First-principles data

[DFT-r2SCAN] TeSeO4 in Ima2, No. 46: unit cell volume = 377.8 Å³, number of atoms in the cell = 24
[MACE-MPA-0 (machine-learned potential)] TaNiSi4 in R-3m, No. 166: volume of the conventional unit cell (hexagonal axes, 18 atoms) = 263.5 Å³
[r²SCAN+rVV10] 3R-molybdenum(IV) telluride: conventional cell volume (hexagonal axes, 9 atoms) = 232.4 Å³
[DFT-HSE06] niobium monotelluride (NbTe) in P-6m2, No. 187: volume of the unit cell = 42.12 Å³, number of formula units Z = 1
[r²SCAN+rVV10] C2HN3PbS in Pbca, No. 61: unit cell volume = 967.0 Å³, number of formula units Z = 8, volume per atom = 15.11 Å³
[optPBE-vdW] Ru4NiCu3Al8 in Amm2: volume of the conventional unit cell (32 atoms) = 429.7 Å³
[SevenNet-0 (machine-learned potential)] Ba3HfZr2Sb6 in C2/m: unit cell volume = 797.6 Å³, number of atoms in the cell = 24, volume per atom = 33.23 Å³
[CHGNet 0.3.0 (machine-learned potential)] BaCrSb2 in I4/mmm, No. 139 (remark: doubtful: it relaxed to a cell whose proportions differ from the given one's by over 8%): volume of the conventional unit cell = 486.8 Å³, number of atoms in the cell = 16, volume per atom = 30.42 Å³
[DFT-r2SCAN] disodium metasilicate (Na2SiO3) in P6_3mc, No. 186: unit-cell volume (36 atoms) = 473.4 Å³
[B1WC] BaSrSn2N4 in I-4, No. 82: unit-cell volume = 276.6 Å³, number of formula units Z = 2, volume per atom = 17.29 Å³
[DFT-PBEsol] Ag4Pb2SiGeS8 in C2: cell volume = 741.1 Å³, number of formula units Z = 2
[DFT-r2SCAN] NbMn2Rh3 in Cmmm, No. 65: unit cell volume (24 atoms) = 355.9 Å³
[r²SCAN+rVV10] BaYAgSe3 in Cmcm: volume of the conventional unit cell (Z = 4) = 640.3 Å³, volume per atom = 26.68 Å³
[DFT-PBEsol] Sn2Cd3Se2Te3 in Imm2, No. 44: unit cell volume (20 atoms) = 531.5 Å³, volume per atom = 26.58 Å³
[SG4] Sn3HfO8 in C222: cell volume V = 331.9 Å³, number of formula units Z = 2, volume per atom = 13.83 Å³
[SevenNet-0 (machine-learned potential)] lanthanum aluminum germanide (LaAlGe) in I4_1md, No. 109: volume of the unit cell = 284.2 Å³, number of formula units Z = 4